Simulation summary

Crystal, Symmetry, Method, Result
Cs2KMoBr6, Fm-3m, r2SCAN+U+rVV10, ΔE to next VB (same spin) 0.08 eV
Cu3La7O16SrZn, P1, r²SCAN, ΔE to next VB (same spin) 0.01 eV
La9Ni5O19 (lanthanum nickel oxide), Fmm2, r2SCAN+U, ΔE to next VB (same spin) 0.17 eV
O'3-NaNiO2, C2/m, r2SCAN+U, ΔE to next VB (same spin) 0.87 eV
ScCrN2, R-3m, r²SCAN, ΔE to next VB (same spin) 0.26 eV
RbK2PuF6, P21/c, r²SCAN, ΔE to next VB (same spin) 0.00 eV
NiAl2Cl8 (nickel aluminum chloride), C2/c, r2SCAN+U+rVV10, ΔE to next VB (same spin) 0.00 eV
Ba2Cu2LaO8Ta, P4/mmm, r²SCAN, ΔE to next VB (same spin) 0.00 eV
MnSe4SiTl2, I-42m, r2SCAN+rVV10, ΔE to next VB (same spin) 0.01 eV
TlBiMnCl6, P-31c, r2SCAN+U+rVV10, ΔE to next VB (same spin) 0.00 eV
Ca2CrTaO6, P21/c, r2SCAN+U, ΔE to next VB (same spin) 0.16 eV
Sr2Pb2HoCu3O8, P4/mmm, r²SCAN, ΔE to next VB (same spin) 0.00 eV
Cs2Np2SnSe6 (cesium neptunium tin selenide), C2/m, r2SCAN+rVV10, ΔE to next VB (same spin) 0.00 eV
Br2I4Rb2Tc, C2/m, r2SCAN+rVV10, ΔE to next VB (same spin) 0.27 eV
NaCaPuCl6 (sodium calcium plutonium chloride), P-31c, r2SCAN+rVV10, ΔE to next VB (same spin) 0.00 eV; energy spacing ΔE between the α- and β-spin valence-band tops 2.35 eV
CsAcMnS4 (cesium actinium manganese sulfide), P2_1/m, r2SCAN+rVV10, ΔE to next VB (same spin) 0.08 eV
PbCe2Cl2 (lead cerium chloride), P-3m1, r2SCAN+rVV10, ΔE to next VB (same spin) 0.00 eV
Co2V2O7 (cobalt vanadium oxide), C2/m, r2SCAN+U, ΔE to next VB (same spin) 0.05 eV
C14H20CoN8O8, P-1, r2SCAN+rVV10, ΔE to next VB (same spin) 0.06 eV; energy spacing ΔE between the α- and β-spin valence-band tops 0.25 eV
CsCoHfS3 (cesium cobalt hafnium sulfide), P2_1/m, r²SCAN, ΔE to next VB (same spin) 0.40 eV
CsTlTcCl6 (cesium thallium technetium chloride), P-31c, r2SCAN+rVV10, ΔE to next VB (same spin) 0.00 eV
TlCrF3 (thallium chromium fluoride), P4/mbm, r2SCAN+U, ΔE to next VB (same spin) 0.17 eV
CeSc3(BO3)4, R32, r2SCAN+U, ΔE to next VB (same spin) 1.84 eV; energy spacing ΔE between the α- and β-spin valence-band tops 1.84 eV
NaCaCuF6 (sodium calcium copper fluoride), P-31c, r²SCAN, ΔE to next VB (same spin) 0.00 eV; energy spacing ΔE between the α- and β-spin valence-band tops 0.37 eV